Calculated properties

## Co2Ni2AsP [Imma]
PBEsol+DMFT results
Sommerfeld coefficient γ: 4.818 mJ/(mol K²)

## monoclinic CNNbV [No. 12]
PBEsol+DMFT results
Sommerfeld coefficient γ: 4.500 mJ/(mol K²)